DFT results

crystal & space group & system & theory & result \\
\hline
Ti$_{2}$AlC MAX phase & P6$_{3}$/mmc, hexagonal & - & r2SCAN meta-GGA & field gradient Vzz (Ti) 2.44 ×10²¹ V/m²; field gradient's asymmetry (Ti) 0.00; quadrupole coupling size (Ti) 14.5 MHz; highest NQR line (Ti) 3.12 MHz; field gradient Vzz (Al) -4.51 ×10²¹ V/m²; field gradient's asymmetry (Al) 0.00 \\
TaRh3 on AlN(0001) & - & - & r2SCAN meta-GGA & interface energy 2.39 J/m² \\
VIrSi(100) slab & Pnma, orthorhombic & terminated by V over Ir & r2SCAN meta-GGA & tensile surface stress averaged over directions 0.1 N/m \\
Tc$_{2}$O$_{5}$F$_{4}$ & P2$_{1}$/c, monoclinic & - & HSE06 hybrid DFT & computed band gap 3.48 eV \\
AgTaO(SeO$_{3}$)$_{2}$ & Cmcm, orthorhombic & - & HSE06 hybrid DFT & electronic permittivity 4.04; refractive index 2.01; birefringence 0.242; reflectance below the gap 0.113; electronic polarisability 18.1 Å³ per formula unit \\
SrTe2F10 & C2/c & - & r²SCAN with spin–orbit coupling & valence spin splitting 0.00 meV; valence spin splitting coefficient α 0.00 eV Å; conduction spin splitting 0.00 meV; conduction spin splitting coefficient α 0.00 eV Å \\
Ba2Cu3O5 & Cmmm & at 300 K & r2SCAN meta-GGA & median speed (heat carriers along the best direction) 2.3 km/s; median lifetime (heat carriers along the best direction) 5.9 ps \\
CsMnZrSe$_{3}$ & Cmcm, orthorhombic & - & HSE06 hybrid DFT & computed gap of one spin 1.66 eV \\